Computed values

[r²SCAN+rVV10] NaRhO₂ (P6₃/mmc): total magnetic moment = 0.00 μB per formula unit
[DFT (r2SCAN)] BaSrNi (C2/m) (remark: the magnetic order is undecided): total magnetic moment = 0.00 μB per formula unit
[r²SCAN+D4] ThZrSb2Te2 (Imm2): total magnetic moment = 0.00 μB per formula unit
[hybrid DFT (HSE06)] alpha-GaO(OH): total magnetic moment = 0.00 μB per formula unit
[r²SCAN+rVV10] GdBrCl (P6₃mc): total magnetic moment = 0.00 μB per formula unit
[r²SCAN+D4] C₃N₃Cl₃ (C2/c): total magnetic moment = 0.00 μB per formula unit
[DFT (r2SCAN)] φ-AgIn₂ (I4/mcm): total magnetic moment = 0.00 μB per formula unit
[DFT (r2SCAN)] Li2Mo3Ir15 (Cmmm): total magnetic moment = 0.00 μB per formula unit
[DFT (r2SCAN)] Ba₂MgSeO₆ (Fm3̄m): total magnetic moment = 0.00 μB per formula unit
[DFT (r2SCAN)] MgIr₂Sn (Fm3̄m): total magnetic moment = 0.00 μB per formula unit
[r²SCAN+U] YNiCoO4 (P-1): total magnetic moment = 1.00 μB per formula unit
[DFT (PBE)] full-Heusler Ni₂MnSb: total magnetic moment = 3.99 μB per formula unit